r²SCAN run on RbAlF4 [Pmmn, No. 59] finished: unit-cell volume = 327.4 Å³, number of formula units Z = 4
HSE06+D3 run on SnBr4 [I-42m, No. 121] finished: unit-cell volume (10 atoms) = 411.1 Å³
r²SCAN run on Ru3GaGe2 [P4/mmm] finished: unit-cell volume = 81.24 Å³, number of formula units Z = 1
r2SCAN+rVV10 run on CdSnSe3 [C2221, No. 20] finished: unit-cell volume (20 atoms) = 591.0 Å³
PBEsol run on Rb2PtF6 [Fm-3m, No. 225] finished: unit-cell volume (36 atoms) = 631.2 Å³, volume per atom = 17.53 Å³
PET-OMat-S (machine-learned potential) run on Y2ScBN4 [Pmm2, No. 25] finished: unit-cell volume = 111.9 Å³, number of formula units Z = 1, volume per atom = 13.99 Å³
rev-vdW-DF2 run on 1T-TiTe2 [P-3m1, No. 164] finished: unit-cell volume (3 atoms) = 79.46 Å³
MS2 run on rock-salt InN finished: unit-cell volume = 100.0 Å³, number of formula units Z = 4
vdW-DF2 run on TaCu2Ga3 [P4/mmm] finished: unit-cell volume = 101.3 Å³, number of atoms in the cell = 6, volume per atom = 16.89 Å³
SevenNet-l3i5+D3(BJ) (machine-learned potential) run on Zn2Ga3AlO8 [R-3m] finished: unit-cell volume (hexagonal axes) = 434.3 Å³, number of formula units Z = 3
HSEsol run on Ta6NbMo5 [Immm] finished: unit-cell volume = 393.8 Å³, number of formula units Z = 2
PET-OMat-S (machine-learned potential) run on SiSn [P-6m2] finished: unit-cell volume (4 atoms) = 111.7 Å³, volume per atom = 27.91 Å³
PBEsol run on CsK2LiCl4 [Cmmm, No. 65] finished: unit-cell volume (16 atoms) = 458.2 Å³
MACE-MPA-0 (machine-learned potential) run on TiAg5 [P4/mmm] finished: unit-cell volume = 107.0 Å³, number of atoms in the cell = 6
HSE06 run on ZrNi2Zn3 [P6/mmm, No. 191] finished: unit-cell volume = 85.32 Å³, number of atoms in the cell = 6
LDA run on half-Heusler CoMnSb [F-43m, No. 216] finished: unit-cell volume = 181.0 Å³, number of atoms in the cell = 12